Rb3Y3NpO8 (space group R-3m) by r²SCAN+U => average Rb Bader charge 0.83 e, average Y Bader charge 2.19 e, average Np Bader charge 2.39 e, average O Bader charge -1.43 e
orthorhombic SrPtIn3 (space group No. 62) by r²SCAN => average Sr Bader charge 1.34 e, average Pt Bader charge -1.43 e, average In Bader charge 0.03 e